Computed values

When RuV₈ [I4/mmm] is calculated with PET-OMat-S (machine-learned potential), the cell volume (18 atoms) is 241.4 Å³.
We ran r2SCAN+D3(BJ) on TaNbW2S8 [Pmm2] and found that its unit-cell volume is 224.0 Å³, its number of formula units Z is 1 and its volume per atom is 18.66 Å³.
When Cu₂O₅S₂Sc₂Sr₃ [I4/mmm] is calculated with BLYP, the volume of the unit cell (28 atoms) is 458.1 Å³ and the volume per atom is 16.36 Å³.
When H₆Na₂Pd [Fm-3m] is calculated with DFT-r2SCAN, the unit cell volume is 383.8 Å³ and the number of atoms in the cell is 36.
We ran DFT-r2SCAN on Al₃O₇Pd₂ [P3] and found that its cell volume V is 348.5 Å³, its number of formula units Z is 3 and its volume per atom is 9.680 Å³.
When MgS₅Zn₄ [I-4] is calculated with DFT-PBEsol, the conventional cell volume is 397.0 Å³ and the number of formula units Z is 2.
We ran rev-vdW-DF2 on As₂CrSe₆ [R3] and found that its volume of the conventional unit cell (hexagonal axes, 27 atoms) is 697.6 Å³.
When Co₈V [I4/mmm] is calculated with DFT-r2SCAN, the cell volume is 198.5 Å³ and the number of formula units Z is 2.